Computed values

TiAl3-type NbGa$_3$ / PET-MAD-S 1.6 (machine-learned potential) / unit cell volume (Z = 2): 125.3 Å³
SrMnTeO$_6$ (P312) / r2SCAN meta-GGA / unit cell volume: 121.1 Å³ / number of formula units Z: 1 / volume per atom: 13.45 Å³
Ba3HfSn2O9 (P4/mmm) / DFT (PBE) / unit cell volume (Z = 1): 220.0 Å³
Sr$_2$ZnO$_3$ (P-3m1) / rMS-RPBEl / unit cell volume: 89.83 Å³ / number of atoms in the cell: 6
ordered InP$_{0.4}$As$_{0.4}$Sb$_{0.2}$ (R3m) / DFT (PBEsol) / unit cell volume (hexagonal axes, 30 atoms): 847.8 Å³
CsCNS (Pnma) / PET-OMAD-S+D3(BJ) (machine-learned potential) / unit cell volume (16 atoms): 383.9 Å³
ScGaN2 (R-3m) / DFT (PBEsol) / unit cell volume (hexagonal axes): 123.2 Å³ / number of formula units Z: 3
CrRuCl$_6$ (R3) / r²SCAN+U+rVV10 / unit cell volume (hexagonal axes): 531.4 Å³ / number of formula units Z: 3
MgSnSe$_2$ (P-3m1) / N12-SX / unit cell volume: 96.10 Å³ / number of atoms in the cell: 4
PtCd (P4/mmm) / SevenNet-l3i5 (machine-learned potential) / unit cell volume: 35.24 Å³ / number of atoms in the cell: 2
Na$_2$MoO$_2$Se$_2$ (C2/c) / SevenNet-l3i5 (machine-learned potential) (remark: doubtful: it relaxed to a cell whose proportions differ from the given one's by over 8%) / unit cell volume: 683.2 Å³ / number of atoms in the cell: 28
Mg$_3$In$_2$N (P-3m1) / r2SCAN meta-GGA / unit cell volume (6 atoms): 112.9 Å³
Al$_3$InSb$_2$Bi$_2$ (Fmm2) / DFT (PBEsol) / unit cell volume: 1017 Å³ / number of formula units Z: 4
Pt3Pd2Cu (P-3m1) / OFR2 / unit cell volume (Z = 1): 86.31 Å³
MgHfSb (Fmmm) / r2SCAN meta-GGA / unit cell volume (24 atoms): 551.3 Å³
Zr2Ge (I4/mcm) / PET-MAD-S 1.6 (machine-learned potential) / unit cell volume (Z = 4): 242.2 Å³